Computed values

At the DFT (PBEsol) level, GeO13Pb2Ta4 (space group No. 4) (temperature: 300) shows a PBEsol phonon thermal conductivity in the c direction at 300 K from the Boltzmann transport equation of 1.11 W m⁻¹ K⁻¹.